Simulation summary

GaGeF₅ [Immm], conduction-band electrons; HSE06 with spin–orbit coupling; Seebeck coefficient at 300 K and a carrier concentration of 1e+18 cm⁻³: -532 uV/K; Seebeck coefficient at 300 K and a carrier concentration of 1e+19 cm⁻³: -336 uV/K; Seebeck coefficient at 300 K and a carrier concentration of 1e+20 cm⁻³: -156 uV/K; Seebeck coefficient at 300 K and a carrier concentration of 1e+21 cm⁻³: -44 uV/K